DFT results

Sr2PtZn3Ge4 (P-4m2, #115) by DFT-r2SCAN => mean Bader charge (Sr) 1.39 e, mean Bader charge (Pt) -1.05 e, mean Bader charge (Zn) 0.05 e, mean Bader charge (Ge) -0.47 e
PbSe(110) [Fm-3m] on top of MoO3(100) [Pnma] by r2SCAN+rVV10 with HSE06 band edges => valence offset (film less substrate) 3.08 eV
I-4 Cu2ZnSnS4(100) on Pm-3m KTaO3(100) by r2SCAN+rVV10 => work of separation 0.512 J/m², shortest distance across 1.66 Å, interface dipole 2.73 eV
2H-niobium disulfide (P63/mmc, #194), (0001) biaxial strain, ε = +1.2% by GFN1-xTB (tight binding) (remark: doubtful: it relaxed to a cell whose proportions differ from the given one's by over 8%) => density of states within about 0.2 eV of the Fermi level 1.468 states/eV per atom, energy relative to the unstrained cell 2.635 meV/atom, mean in-plane stress, positive in tension 1.664 GPa
amorphous Ge–Si–Te–Se (24 at.% Ge, 26 at.% Si, 26 at.% Te and 24 at.% Se) by DFT-r2SCAN (remark: a learned potential made the glass) => static dielectric constant 12.045
CsSbF6 (R-3m) by DFT-HSE06 => computed least direct gap 7.74 eV, computed band gap with spin-orbit coupling 7.74 eV, computed least direct gap with spin-orbit coupling 7.74 eV
CuHf2S4 (Fd-3m, #227) by DFT-r2SCAN => density 6.63 g/cm³, cohesive energy 5.58 eV/atom, states at Fermi level 0.353 per eV per atom
Ge2BO3Br (P321, #150) by optB88-vdW => computed smallest direct gap 3.285 eV
Bi4MgO8 (P-1, #2) by GW (G0W0 from r2SCAN) => computed least direct gap 2.06 eV, quasiparticle weight at valence top 0.74, quasiparticle weight at conduction bottom 0.76, computed band gap with spin-orbit coupling 1.91 eV, computed least direct gap with spin-orbit coupling 2.04 eV
SrRh2Ga2 (Fddd, #70), hole transport by HSE06 with spin–orbit coupling => Seebeck coefficient at 300 K (doping 1e+18 per cm³) -52 μV/K, Seebeck coefficient at 300 K (doping 1e+19 per cm³) 102 μV/K, Seebeck coefficient at 300 K (doping 1e+20 per cm³) 99 μV/K, Seebeck coefficient at 300 K (doping 1e+21 per cm³) 74 μV/K
InAlS3 (Cmc21, #36), hole transport by HSE06 with spin–orbit coupling => highest power factor over relaxation time (300 K) 14 ×10¹⁰ W/(m K² s), highest power factor over relaxation time (600 K) 35 ×10¹⁰ W/(m K² s), highest power factor over relaxation time (900 K) 53 ×10¹⁰ W/(m K² s)
CoSn8 (P-62m, #189) by DFT-PBEsol => density of states within about 0.2 eV of the Fermi level 0.516 states/eV per atom, shear modulus (Hill average) 10.08 GPa, Young's modulus (Hill average) 28.52 GPa, elastic constant C11 65.72 GPa, elastic constant C12 53.35 GPa, elastic constant C13 46.34 GPa